Computed values

| Formula | Symmetry | Theory | Remark | Result |
|---|---|---|---|---|
| triclinic Br₈Cu₂KOs | P-1 | r2SCAN+rVV10 | - | net moment per formula unit 0.00 μB |
| monoclinic Mg₂O₁₂Re₂W | C2/c | r²SCAN | - | magnetic moment 0.00 μB per formula unit |
| Au2NbSe2 | Imm2 | r²SCAN | - | magnetic moment per formula unit 0.00 μB |
| orthorhombic Mg₂Se₃TeZn₂ | Fmm2 | HSEsol | - | magnetic moment 0.00 μB per formula unit |
| cubic N₄Sc₃Ta | Pm-3m | r²SCAN | - | net magnetic moment 0.00 μB per formula unit |
| Co3Ge5Si | C2/m | r²SCAN | the magnetic order is undecided | total magnetic moment per formula unit 1.03 μB |
| monoclinic Ga₅Te₈Tl | P2 | r2SCAN+rVV10 | - | magnetic moment 0.00 μB/formula unit |
| rock-salt HgSe | Fm-3m | r²SCAN | - | net magnetic moment 0.00 μB per formula unit |